First-principles data

BaAuF$_{6}$ (space group #2) / r2SCAN / zz component of the Ba electric-field-gradient tensor in its principal axis system: -9.47 ×10²¹ V/m² / Ba quadrupolar asymmetry parameter η$_{Q}$: 0.40 / unsigned quadrupole coupling constant (QCC) of Ba: 54.0 MHz / highest Ba NQR frequency: 27.7 MHz
Zr$_{2}$Mo (space group #63) / r2SCAN / zz component of the Mo electric-field-gradient tensor in its principal axis system: 7.71 ×10²¹ V/m² / Mo quadrupolar asymmetry parameter η$_{Q}$: 0.31 / unsigned quadrupole coupling constant (QCC) of Mo: 4.10 MHz / highest Mo NQR frequency: 1.21 MHz